Computed values

According to WC, MnWP$_2$ in P6$_3$/mmc (remark: other calculations of this phase find no net moment) has a net magnetic moment of 1.61 μB/formula unit. According to vdW-DF-cx, VMg$_3$Se$_4$ in P-43m (remark: another spin order may be lower) has a magnetic moment of 3.00 μB/formula unit. According to r2SCAN meta-GGA, sodium calcium orthosilicate in P2$_1$/m has a net moment of 0.00 μB/formula unit. At the vdW-DF2 level, tetragonal cesium superoxide in I4/mmm (remark: in its own antiferromagnetic order) shows a net magnetic moment of 0.00 μB/formula unit. According to r2SCAN+rVV10, V$_2$PO$_4$N in Cc has a net magnetic moment of 0.00 μB/formula unit. At the PBE+U level, Eu$_2$NiSi$_{12}$ in P4/nbm (remark: another spin order may be lower) shows a total spin moment of 14.08 μB/formula unit. According to r2SCAN+rVV10, BaThAs$_2$ in Fd-3m has a magnetic moment per formula unit of 0.00 μB. At the r2SCAN+rVV10 level, Mg$_3$MnTe$_4$ in Pmn2$_1$ shows a total spin moment of 0.00 μB/formula unit. According to r2SCAN meta-GGA, MnFeCuGe2 in Pmma has a total spin moment of 4.79 μB per formula unit. According to r2SCAN+rVV10, Cu2MoSe4 in I-42m has a magnetic moment of 0.00 μB/formula unit. According to r2SCAN+U, KNaNi$_2$O$_4$ in Pmm2 has a magnetic moment of 0.00 μB/formula unit. At the HSE06 hybrid DFT level, Rh2CoAl2 in I4/mmm (remark: doubtful: the cell isn't fully relaxed; another spin order may be lower) shows a net magnetic moment of 3.01 μB per formula unit. According to r2SCAN meta-GGA, Pd$_2$CdZn in P4/mmm has a total spin moment per formula unit of 0.00 μB. According to r2SCAN meta-GGA, LiZr$_2$Zn$_3$ in P4$_3$32 has a magnetic moment of 2.31 μB per formula unit. According to r2SCAN meta-GGA, Zn$_3$BeAlAsS$_4$ in C2 has a net magnetic moment of 0.00 μB per formula unit. According to r2SCAN meta-GGA, Ti$_2$NbFe$_2$NiAs$_3$ in I-4m2 has a M$_{tot}$ of 0.00 μB per formula unit. According to PBEsol+SOC, Mg$_2$Mn$_2$S$_3$Te in Pm has a magnetic moment of 0.00 μB/formula unit. At the r2SCAN+U+rVV10 level, Cr2O3 in R-3c shows a total spin moment of 0.00 μB/formula unit. At the HSE06 hybrid DFT level, Li$_3$IrO$_4$ in Cmmm (remark: not the ground state) shows a net magnetic moment of 2.0 μB/formula unit. At the r2SCAN meta-GGA level, W$_2$Si in Fddd shows a total spin moment of 0.00 μB per formula unit. According to r2SCAN meta-GGA, SrAgBi in P6$_3$mc has a net magnetic moment of 0.00 μB/formula unit. At the HSEsol level, Mg$_2$CdSe$_3$ in Cmc2$_1$ shows a total magnetic moment per formula unit of 0.00 μB. At the r2SCAN meta-GGA level, Zr$_2$NiRh$_5$B$_2$ in I4/mmm shows a net magnetic moment of 0.00 μB/formula unit. At the r2SCAN meta-GGA level, Mg$_2$AlNbO$_6$ in R3 shows a total spin moment of 0.00 μB per formula unit. At the DFT (PBEsol) level, iron selenide in R-3m shows a total spin moment per formula unit of 0.00 μB. At the r2SCAN meta-GGA level, Y$_3$Mn$_3$In$_2$Ga in P-62m shows a total magnetic moment per formula unit of 0.00 μB. According to vdW-DF, ScHfCuGa in F-43m has a total magnetic moment of 0.00 μB/formula unit. According to r2SCAN+U, BiMg2MnO6 in Cmcm has a magnetic moment of 0.00 μB/formula unit. According to r2SCAN meta-GGA, ZrTiBi in Cmcm has a net magnetic moment of 0.94 μB/formula unit. At the r2SCAN meta-GGA level, Sc$_2$HfTiSn$_2$ in P-4m2 shows a magnetic moment per formula unit of 0.00 μB. According to r2SCAN+rVV10, Cr3Si-type V$_3$Ni has a total magnetic moment per formula unit of 0.00 μB. According to r2SCAN meta-GGA, MnIn$_2$GaO$_6$ in R3m has a total magnetic moment per formula unit of 0.00 μB.